Simulation summary

* Ca2YGa3 (space group P4/mmm): PET-MAD-S 1.6 (machine-learned potential) cell volume (Z = 1) 142.2 Å³
* Rb2NaCrF6 (space group Fm-3m): PBE+U cell volume 634.4 Å³, number of formula units Z 4
* BaSrO2 (space group R-3m): r2SCAN cell volume (hexagonal axes) 229.8 Å³, number of formula units Z 3, volume per atom 19.15 Å³
* FeP3N6 (space group Pna21): r2SCAN+rVV10 cell volume (Z = 4) 450.4 Å³
* K₂PdTe₂ (space group Immm, orthorhombic): PBEsol cell volume 317.6 Å³, number of atoms in the cell 10
* silicon carbide (SiC) (space group Cm, monoclinic): PBEsol cell volume (20 atoms) 210.8 Å³
* Ga₂SbAs (space group P3m1, trigonal): PET-OMat-S (machine-learned potential) cell volume (4 atoms) 107.7 Å³
* SnSiGe₂ (space group P-4m2, tetragonal): MACE-MPA-0 (machine-learned potential) cell volume 99.98 Å³, number of atoms in the cell 4
* Y₄MgGa₃ (space group P4/mmm, tetragonal): r2SCAN cell volume 188.4 Å³, number of atoms in the cell 8
* Cs4TlPb2BiO6 (space group P21): HSE06 cell volume 782.0 Å³, number of formula units Z 2
* PbSc₂S₄ (space group Pnma, orthorhombic): r2SCAN cell volume 607.3 Å³, number of formula units Z 4
* MgHg₂S₃ (space group P3m1, trigonal): PBEsol cell volume (12 atoms) 293.2 Å³
* MgHf₂C (space group R3m, rhombohedral): HSE06 cell volume (hexagonal axes) 219.9 Å³, number of formula units Z 3
* chromium trioxide (CrO₃) (space group Ama2, orthorhombic): r2SCAN+rVV10 cell volume 219.7 Å³, number of atoms in the cell 16, volume per atom 13.73 Å³
* TiRu₂RhAl₂ (space group P4mm, tetragonal): MACE-MPA-0 (machine-learned potential) cell volume (6 atoms) 83.64 Å³, volume per atom 13.94 Å³
* Mg3Rh4Al (space group P4/mmm): r2SCAN cell volume (8 atoms) 114.5 Å³